When monoclinic PuScCl5 (C2/c, #15) is calculated with r2SCAN+rVV10, the modulus of the Sc atomic spin moment with SO coupling is 0.22 μB, the modulus of the Pu atomic spin moment with SO coupling is 5.08 μB and the total spin magnetic moment with spin-orbit coupling is 5.86 μB per formula unit.
When a random alloy of In0.873Sb0.127P (F-43m) is calculated with r2SCAN+rVV10, the mixing enthalpy is 23.2 meV per atom, the interaction parameter Ω is 0.417 eV per shared site, the crystal density is 4.74 g cm⁻³ and the volume expansion relative to Vegard's rule is -1.4 %.
When NaGaH4 (Cmcm) is calculated with r2SCAN, the G is 8.7 GPa, the Young's modulus of elasticity is 22.0 GPa, the Poisson ratio (ν) is 0.27, the crystal density is 2.06 g cm⁻³, the bulk modulus (K) is 15.6 GPa and the A^U is 1.9.
We ran r2SCAN on rhombohedral Pd8Sr3Ba (R3m, #160) and found that its Drude plasma frequency is 2.54 eV, its √⟨v_F²⟩ is 4.11 ×10⁵ m/s, its figure of merit ρ0λ is 37.6 ×10⁻¹⁶ Ω m², its lowest free-carrier plasma energy is 2.52 eV, its largest principal value of ωp is 2.58 eV and its product of resistivity and electron mean free path along the most favourable axis is 35.4 ×10⁻¹⁶ Ω m².